Calculated properties

Crystal; Space group; Method; Result; experiment
Pb2SiO4 (lead orthosilicate); P-1, #2; r2SCAN; "calculated least direct gap 3.02 eV; calculated band gap with spin-orbit coupling 2.89 eV"; -
AgC2O6Tl; R-3, #148; HSE06; "calculated least direct gap 2.35 eV; calculated band gap with spin-orbit coupling 2.27 eV; calculated least direct gap with spin-orbit coupling 2.31 eV"; -
B4InO7; Pmn21, #31; HSE06; calculated least direct gap 1.75 eV; -
MgCdSnO4; Imma; r2SCAN; "calculated least direct gap 2.26 eV; calculated band gap with spin-orbit coupling 2.23 eV"; -
GeSe4Tl4; C2/c, #15; HSE06; "calculated least direct gap 1.56 eV; calculated band gap with spin-orbit coupling 1.37 eV; calculated least direct gap with spin-orbit coupling 1.43 eV"; GeSe4Tl4 (monoclinic): band gap = 1.6 eV
AlGaS3; Cmc21, #36; HSE06; "calculated least direct gap 3.65 eV; calculated band gap with spin-orbit coupling 3.50 eV"; -
C5H5N9O6; P-1, #2; r²SCAN+rVV10; calculated least direct gap 2.73 eV; -
Ba3CaPt2O9; C2/c; HSE06; calculated least direct gap 0.67 eV; -
Au2Br8Ca; I422, #97; HSE06; "calculated least direct gap 1.51 eV; calculated band gap with spin-orbit coupling 1.37 eV; calculated least direct gap with spin-orbit coupling 1.51 eV"; -
AlO6ScV2; P1, #1; r²SCAN+U; calculated least direct gap 1.19 eV; -
Al2BiP; I-42d, #122; HSE06; "calculated least direct gap 1.45 eV; calculated band gap with spin-orbit coupling 1.17 eV; calculated least direct gap with spin-orbit coupling 1.17 eV"; -
Ca2InO8Rh3; R3m, #160; r2SCAN; calculated least direct gap 0.66 eV; -
PScSe4; P-1, #2; r²SCAN+rVV10; calculated least direct gap 1.28 eV; -
RbUNbO6; Imma; HSE06; "calculated least direct gap 3.42 eV; calculated band gap with spin-orbit coupling 3.14 eV; calculated least direct gap with spin-orbit coupling 3.16 eV"; -
CoCl2·4H2O; P21/c, #14; r²SCAN+U+rVV10; calculated least direct gap 3.79 eV; -
AgLaSnTe3; Cmcm, #63; HSE06; "calculated least direct gap 1.56 eV; calculated band gap with spin-orbit coupling 0.83 eV; calculated least direct gap with spin-orbit coupling 1.44 eV"; -